Computed values

triclinic CuC5N2H5I (P-1, No. 2) by r2SCAN+rVV10 → hole mass (at 7° from the normal to the ac plane) 2.2 m_e, hole mass (at 7° from a) 3.6 m_e
tetragonal RbCuC2 (P4_2/mmc, No. 131) by r2SCAN → hole mass (in the ab plane) 0.89 m_e
rhombohedral Li2CaPuO6 (R-3, No. 148) by r2SCAN → hole mass (in the ab plane) 4.5 m_e, hole mass (along c) 6.1 m_e
tetragonal double perovskite Ba2HoTaO6 by r2SCAN → hole mass (in the ab plane) 2.9 m_e, hole mass (along c) 2.0 m_e